Simulation summary

rhombohedral Cs2 I6 O18 Pt1 (No. 148); r²SCAN; conduction-band effective mass parallel to the ab plane: 14 m_e; electron effective mass along c: 15 m_e